Task: estimate the r2SCAN meta-GGA result for V$_{12}$AuGe$_3$ (Pmmm, No. 47).
Answer: electrons per atom (filled shells, Ge 4p) 3.3 and band centre from the Fermi level (filled shells, Ge 4p) -3.68 eV

Q: What does r2SCAN+rVV10 give for C5H16Cl2O9P2Zn (P-1)?
A: The electrons per atom (filled shells, P 3p) is 1.3, the band centre from the valence band top (filled shells, P 3p) is -5.36 eV, the electrons per atom (filled shells, O 2p) is 5.0, the band centre from the valence band top (filled shells, O 2p) is -3.09 eV, the electrons per atom (filled shells, Cl 3p) is 5.1 and the band centre from the valence band top (filled shells, Cl 3p) is -2.23 eV.

Q: What does r2SCAN meta-GGA give for Y5ScRh6 (Cmmm)?
A: The electrons per atom (filled shells, Y 4d) is 2.0, the band centre from the Fermi level (filled shells, Y 4d) is -2.62 eV, the electrons per atom (filled shells, Sc 3d) is 1.6, the band centre from the Fermi level (filled shells, Sc 3d) is -2.41 eV, the electrons per atom (filled shells, Rh 4d) is 8.4 and the band centre from the Fermi level (filled shells, Rh 4d) is -2.56 eV.

Task: estimate the r2SCAN meta-GGA result for ScNb3Sn2C2 (P3m1).
Answer: electrons per atom (filled shells, Sc 3d) 1.9, band centre from the Fermi level (filled shells, Sc 3d) -2.65 eV, electrons per atom (filled shells, Nb 4d) 4.1, band centre from the Fermi level (filled shells, Nb 4d) -3.20 eV, electrons per atom (filled shells, Sn 5s) 1.4 and band centre from the Fermi level (filled shells, Sn 5s) -7.85 eV